Q: What does r²SCAN give for Ti2Sn3 (Cmce, #64)?
A: The unit cell volume (40 atoms) is 837.6 Å³.

Q: What does optB88-vdW give for SrAgP (P63/mmc, #194)?
A: The unit cell volume (Z = 2) is 142.2 Å³.

Task: estimate the HSE result for Fe2In3 (P-3m1, #164).
Answer: unit cell volume (Z = 1) 99.88 Å³ and volume per atom 19.98 Å³

Q: What does PET-OMAD-S (machine-learned potential) give for In3P2As (P3m1, #156)?
A: The unit cell volume is 157.9 Å³, the number of atoms in the cell is 6 and the volume per atom is 26.32 Å³.